First-principles data

DFT-LDA predicts that AlB2P2Sb (P3m1) has a hole mass (harmonic mean over directions) of 0.293 m_e.

r2SCAN meta-GGA gives Ga₂Ba₂SiO₇ (P2₁, #4) (remark: signs depend on the cell's orientation) an electrons' part of the Pockels coefficient (r32) of -0.01 pm/V, an electrons' part of the Pockels coefficient (r52) of -0.05 pm/V, an electrons' part of the Pockels coefficient (r63) of -0.05 pm/V, an electrons' part of the Pockels coefficient (r41) of -0.05 pm/V, an electrons' part of the Pockels coefficient (r22) of 0.11 pm/V and an electrons' part of the Pockels coefficient (r61) of 0.06 pm/V.

r2SCAN meta-GGA predicts that CrHgSeO₆ (C2, #5) has an energy above hull of 87 meV/atom, a cohesive energy of 3.66 eV/atom, a density of 6.78 g/cm³ and a formation energy with spin-orbit coupling of -1.044 eV/atom.

r2SCAN meta-GGA predicts that the Sc_Cu defect in chalcopyrite copper gallium sulfide (1/10 substitution) has a largest spin moment on one atom of 0.660 μB.

HSE06 with spin–orbit coupling gives electrons in witherite (barium carbonate) a Seebeck coefficient at 900 K (doping 1e+18 per cm³) of -626 μV/K, a Seebeck coefficient at 900 K (doping 1e+19 per cm³) of -428 μV/K, a Seebeck coefficient at 900 K (doping 1e+20 per cm³) of -236 μV/K and a Seebeck coefficient at 900 K (doping 1e+21 per cm³) of -82 μV/K.

r2SCAN meta-GGA gives RhGaS₃ (Pnma, #62) a shear modulus of 23.7 GPa, a Young's modulus of 60.6 GPa, a Poisson ratio of 0.28, a density of 4.27 g/cm³, a hydrostatic bulk modulus of 43.0 GPa and a universal anisotropy index of 2.0.

r2SCAN meta-GGA gives the 193Ir Mössbauer spectrum of Zn₅Ir₅Y₂ (Pmmm, #47) a mean isomer shift against Ir metal of 0.21 mm/s.

r2SCAN meta-GGA predicts that CrBiTeO₆ (P3̄1c, #163) has a bulk modulus of 152 GPa.

r2SCAN meta-GGA predicts that Bi₂AuRh (P3̄m1, #164) has a colour CIELAB (L*) of 84, a colour CIELAB (a*) of -1, a colour CIELAB (b*) of 4 and a colour CIELAB (C*) of 4.

r2SCAN meta-GGA gives Mo₂Ba₃O₈ (C2/c, #15) a bulk modulus of 61 GPa.

r2SCAN meta-GGA predicts that Ru₃MnSi₆ (P4̄c2, #116) has a bulk modulus of 191 GPa.

r2SCAN+rVV10 predicts that ZrNiBa₂S₅ (Cmc2₁, #36) (T/K = 300) has a cubic forces at classical thermal displacements percent of harmonic of 20, a four phonon percent of heat carrying phonons scattering of 10 and a tunnelling percent of conductivity of 9.

HSE06 hybrid DFT gives CdZn₂Mg₂O₅ (Cm, #8) a hole mass (harmonic mean over directions) of 1.293 m_e, a shear modulus (Hill average) of 41.66 GPa, a Young's modulus (Hill average) of 112.7 GPa, a highest zone-centre vibration of the computed cell of 590.8 cm⁻¹, an energy of mixing from Mg2Zn3O5 and Mg2Cd3O5 in the Imm2 structure of 5.067 meV/atom and a Poisson's ratio (Hill average) of 0.352.

HSE06 hybrid DFT gives Ge on Si's site next to Ti on Si's site in β-Si3N4 (P63/m) (remark: Ge_Si–Ti_Si(-3) has rearranged away from the named sites; some electrons of Ge_Si–Ti_Si(-3) may be the host's own) a binding energy (positive if they attract) (Ge_Si(-2) + Ti_Si(-1) → Ge_Si–Ti_Si(-3)) of -0.59 eV.

r2SCAN meta-GGA gives Ba2PI (P-3m1) a hole mass (harmonic mean over directions) of 1.951 m_e.

DFT-LDA gives AlTaNb (Imma, #74) a volume of 17.0 Å³/atom.